Calculated properties

formula & symmetry & functional & formation energy per atom [eV/atom] \\
\hline
Ba3SrZn3Cl14 & P31m & r²SCAN & -2.23 \\